DFT results

Compound	Symmetry	Method	Result
YAl2B2	I4/mmm	r²SCAN	unit cell volume 131.6 Å³; number of formula units Z 2; volume per atom 13.16 Å³
VCo2O5	P-1, no. 2	GGA-PBE	unit cell volume 149.8 Å³; number of formula units Z 2
strontium dithionate	R3, no. 146	HSE06+D3	unit cell volume (hexagonal axes, Z = 3) 512.9 Å³
W5TaTi2	C2/m, no. 12	GGA-PBEsol	unit cell volume 252.8 Å³; number of atoms in the cell 16
InPd2P	Pmn2_1, no. 31	GGA-PBEsol	unit cell volume (8 atoms) 131.4 Å³; volume per atom 16.42 Å³
AlMoCo2	P4/mmm, no. 123	r²SCAN	unit cell volume 49.44 Å³; number of atoms in the cell 4
TiMnC	P-62m	r²SCAN	unit cell volume 86.13 Å³; number of formula units Z 3
Ti2W3Ta2	R-3m, no. 166	rVV10	unit cell volume (hexagonal axes, 21 atoms) 356.2 Å³
LiSr2CuO4	P4/mmm	SG4	unit cell volume (8 atoms) 103.9 Å³; volume per atom 12.99 Å³
anti-NiAs-type MoH	-	MACE-MPA-0 (machine-learned potential)	unit cell volume (4 atoms) 34.68 Å³; volume per atom 8.671 Å³
Sn2Al2La3	Immm, no. 71	MACE-MPA-0 (machine-learned potential)	unit cell volume 405.0 Å³; number of formula units Z 2
TiZnBaSe4	P4/nbm, no. 125	HSE06	unit cell volume 420.9 Å³; number of formula units Z 2
Mg8ZnN6	C2/m	r²SCAN	unit cell volume (Z = 2) 344.1 Å³; volume per atom 11.47 Å³
Sn2ZrBa3O9	P-3m1, no. 164	GGA-PBEsol	unit cell volume (Z = 1) 212.8 Å³
ZnAg	Fd-3m, no. 227	r²SCAN	unit cell volume (16 atoms) 252.4 Å³
Ga3InP2As2	Fmm2, no. 42	GGA-PBE	unit cell volume (32 atoms) 753.9 Å³; volume per atom 23.56 Å³